Calculations on As2 Fr3 La1 O8 (space group P-3m1, no. 164) with DFT (r2SCAN) yield a cell volume (Z = 1) of 293.0 Å³ and a volume per atom of 20.93 Å³.
With DFT (r2SCAN), we obtain for Co6 Si6 Ti1 (space group P6/mmm, no. 191) a cell volume of 148.7 Å³, a number of atoms in the cell of 13 and a volume per atom of 11.44 Å³.
With DFT (r2SCAN), we obtain for Cu1 O3 Zn2 (space group P3m1, no. 156) a cell volume of 70.01 Å³ and a number of atoms in the cell of 6.
Calculations on Si (space group Ia-3) with modified Tersoff (force field) yield a cell volume (16 atoms) of 289.8 Å³ and a volume per atom of 18.11 Å³.
With DFT (r2SCAN), we obtain for K1 P1 Se1 Te1 (space group Cc, no. 9) a cell volume of 597.1 Å³ and a number of formula units Z of 4.
Calculations on Ag1 Cu1 In1 Pt1 (space group Pmmm, no. 47) with DFT-PBE yield a cell volume of 66.42 Å³, a number of atoms in the cell of 4 and a volume per atom of 16.60 Å³.
Calculations on zb-MnAs with optB88-vdW yield a cell volume (Z = 4) of 176.1 Å³ and a volume per atom of 22.01 Å³.
With DFT (r2SCAN), we obtain for Ni1 Pd2 Ru1 Si4 (space group Pm, no. 6) a cell volume of 218.8 Å³ and a number of formula units Z of 2.
With r²SCAN+rVV10, we obtain for RaZn3O4 (space group P3121) a cell volume of 339.1 Å³ and a number of atoms in the cell of 24.
With DFT-PBE, we obtain for As (space group R-3m, no. 166) a cell volume (hexagonal axes, 3 atoms) of 61.20 Å³.
With r²SCAN+SOC, we obtain for BaLa2Se3 (space group P-3m1) a cell volume (6 atoms) of 184.4 Å³ and a volume per atom of 30.74 Å³.
Calculations on AgAuAl2Se4 (space group I-4) with DFT (r2SCAN) yield a cell volume (Z = 2) of 390.6 Å³ and a volume per atom of 24.41 Å³.
Calculations on Au1 O2 Sb1 (space group P2_1/m, no. 11) with MACE-MPA-0 (machine-learned potential) yield a cell volume (8 atoms) of 139.0 Å³ and a volume per atom of 17.38 Å³.
With PET-OMAD-S (machine-learned potential), we obtain for Al1 Mo1 Ti1 W1 (space group F-43m, no. 216) a cell volume of 244.4 Å³, a number of formula units Z of 4 and a volume per atom of 15.28 Å³.
Calculations on InGaP2 (space group Pmn21) with DFT-PBEsol yield a cell volume of 180.7 Å³ and a number of atoms in the cell of 8.
Calculations on fcc Hg (space group Fm-3m, no. 225) with DFT (r2SCAN) yield a cell volume of 110.4 Å³ and a number of atoms in the cell of 4.
With DFT (r2SCAN), we obtain for YAlO3 (space group R-3c) a cell volume (hexagonal axes, 30 atoms) of 302.6 Å³.
With DFT (r2SCAN), we obtain for Eu4 Li1 O12 Ti3 (space group P-1, no. 2) a cell volume of 232.4 Å³, a number of atoms in the cell of 20 and a volume per atom of 11.62 Å³.
With rev-vdW-DF2, we obtain for C1 Si1 Sn1 Ti1 (space group R3m, no. 160) a cell volume (hexagonal axes) of 195.9 Å³ and a number of formula units Z of 3.
With CHGNet 0.3.0 (machine-learned potential), we obtain for PbHfN2 (space group P4/nmm) a cell volume (Z = 2) of 134.5 Å³.
Calculations on B1 La2 Ni1 Zn1 (space group P4/mmm, no. 123) with r²SCAN+SOC yield a cell volume of 112.2 Å³, a number of atoms in the cell of 5 and a volume per atom of 22.44 Å³.
Calculations on Ba2 Cs1 F11 Fe2 (space group I4/mmm, no. 139) with r²SCAN+U yield a cell volume (Z = 2) of 558.4 Å³.
Calculations on V7Rh (space group I4/mmm) with MACE-MPA-0 (machine-learned potential) yield a cell volume (16 atoms) of 215.1 Å³.
With DFT (r2SCAN), we obtain for Co1 Rh1 Si1 (space group Cmcm, no. 63) a cell volume (Z = 4) of 145.6 Å³.